DFT results

Q: What does r2SCAN+rVV10 give for Ca2La4N2Sb3 (space group I4/mmm)?
A: The colour CIELAB (L*) is 63, the colour CIELAB (a*) is 2, the colour CIELAB (b*) is -6 and the colour CIELAB (C*) is 6.